DFT results

* LiNbO2 (P63/mmc): PET-OMat-S (machine-learned potential) unit cell volume 78.83 Å³, number of atoms in the cell 8
* Cs2Ag4BrCl5 (Amm2): r²SCAN volume of the conventional unit cell 753.6 Å³, number of formula units Z 2
* Si5Se7 (C2/m): PET-OMat-S (machine-learned potential) (remark: doubtful: it relaxed to a cell whose proportions differ from the given one's by over 8%) volume of the unit cell (Z = 2) 563.9 Å³, volume per atom 23.49 Å³
* Sn4SiCGe4 (P1): PET-OMat-S+D3(BJ) (machine-learned potential) cell volume V 239.2 Å³, number of atoms in the cell 10